Computed values

Compound & Symmetry & Functional & Remark & Result \\
\hline
Ca2MgSi2O7 & P-421m & BLYP & - & unit cell volume 322.3 Å³; number of atoms in the cell 24; volume per atom 13.43 Å³ \\
Cs4BaSrCd2As4 & I-42m & GGA-PBEsol & - & cell volume V (24 atoms) 850.7 Å³ \\
KV2O4(IO3)3 & Ima2 & vdW-DF3-opt2 & - & unit-cell volume 1107 Å³; number of atoms in the cell 76 \\
ordered Al0.5In0.5N & R-3m & TPSS & - & cell volume V (hexagonal axes) 127.4 Å³; number of atoms in the cell 12; volume per atom 10.61 Å³ \\
fluorite-type RuO2 & - & GGA-PBEsol & - & unit cell volume (12 atoms) 108.6 Å³ \\
Zr3NiO & Cmcm & GGA-PBEsol & - & cell volume (20 atoms) 312.2 Å³; volume per atom 15.61 Å³ \\
KMgBS3 & P213 & r²SCAN & - & unit cell volume 576.7 Å³; number of atoms in the cell 24; volume per atom 24.03 Å³ \\
In2GeS & I-42d & revPBE0 & - & cell volume 452.7 Å³; number of formula units Z 4; volume per atom 28.29 Å³ \\
Li2MgHgF6 & R3 & MACE-MPA-0 (machine-learned potential) & - & unit cell volume (hexagonal axes) 358.2 Å³; number of formula units Z 3 \\
Ta5Se2 & I4/mmm & vdW-DF3-opt2 & - & volume of the unit cell (Z = 2) 261.7 Å³ \\
ZnAt2 & P42/nmc & DFT-LDA & - & unit cell volume (6 atoms) 222.8 Å³ \\
In4SnGeS2 & I-4 & r²SCAN & - & volume of the conventional unit cell 470.7 Å³; number of atoms in the cell 16 \\
YScAl2N4 & P4mm & r²SCAN & - & unit cell volume 88.42 Å³; number of atoms in the cell 8; volume per atom 11.05 Å³ \\
BaTeSeS & Pmm2 & GGA-PBEsol & - & cell volume V 115.4 Å³; number of atoms in the cell 4 \\
HfTi4Se10 & P-3m1 & DFT-LDA & - & unit-cell volume (15 atoms) 306.1 Å³ \\
WCoBe2 & P4mm & r²SCAN & - & unit cell volume (4 atoms) 41.60 Å³ \\
Cs2PtAs2 & Cmcm & r²SCAN & - & volume of the conventional unit cell (20 atoms) 659.6 Å³ \\
ZrCo2Zn & Fm-3m & r²SCAN & - & unit cell volume 222.7 Å³; number of formula units Z 4 \\
B2 TiCo & Pm-3m & GGA-PBE & doubtful & cell volume (Z = 1) 26.21 Å³ \\
Li2SiGe3As6 & P1 & r²SCAN & - & conventional cell volume 271.4 Å³; number of formula units Z 1; volume per atom 22.62 Å³ \\
PdTaTe5 & Cmcm & GGA-PBE & - & conventional cell volume (28 atoms) 843.4 Å³; volume per atom 30.12 Å³ \\
Sr2Zn4SnSi3 & P-4m2 & GGA-PBEsol & - & volume of the conventional unit cell 198.6 Å³; number of formula units Z 1 \\
Y8AsP3Sb4 & I4/mmm & r²SCAN & - & unit cell volume 856.1 Å³; number of formula units Z 2 \\
LaGa2AlSb4 & C2/m & HSE & - & cell volume (16 atoms) 419.9 Å³ \\
Mg3Ga2O6 & R3m & MACE-MPA-0+D3(BJ) (machine-learned potential) & - & unit-cell volume (hexagonal axes) 372.3 Å³; number of formula units Z 3 \\
Al3BP4 & P-43m & GGA-PBEsol & - & conventional cell volume (Z = 1) 144.5 Å³; volume per atom 18.06 Å³ \\
Ca2MgAu & Cmmm & HSE & - & conventional cell volume 222.3 Å³; number of atoms in the cell 8; volume per atom 27.79 Å³ \\
In2Al5PAs6 & Cm & optB88-vdW & - & conventional cell volume 691.7 Å³; number of atoms in the cell 28 \\
MgSnF4 & P3m1 & GGA-PBE & - & cell volume (6 atoms) 136.7 Å³ \\
SrCuGe & I41md & HSE & - & unit cell volume 280.5 Å³; number of formula units Z 4 \\
Tb3FeB7 & Cmcm & GGA-PBE & - & unit cell volume (44 atoms) 504.2 Å³; volume per atom 11.46 Å³ \\
Y6FeSb2 & P-62m & GGA-PBE & - & unit cell volume 244.8 Å³; number of formula units Z 1 \\